First-principles data

* Zr₈N₇ in No. 12: r2SCAN+rVV10 volume of the unit cell (Z = 2) 384.3 Å³
* NbMoSe₄ in No. 51: GFN1-xTB (tight binding) unit cell volume (12 atoms) 226.7 Å³, volume per atom 18.89 Å³
* C₄H₃FeO₄P in No. 9: r2SCAN+D3(BJ) volume of the conventional unit cell 687.9 Å³, number of formula units Z 4
* In₄AlN₅ in No. 160: DFT (PBEsol) unit cell volume (hexagonal axes) 433.8 Å³, number of formula units Z 3
* RbAg₃S₂ in No. 164: r2SCAN meta-GGA unit-cell volume 173.9 Å³, number of atoms in the cell 6
* wurtzite CuH: BEEF-vdW unit cell volume (Z = 2) 33.52 Å³
* YCuOSe in P4/nmm: r2SCAN+rVV10 cell volume V (8 atoms) 129.0 Å³
* AgCuMgF₆ in No. 15: r2SCAN+U cell volume V 449.3 Å³, number of atoms in the cell 36, volume per atom 12.48 Å³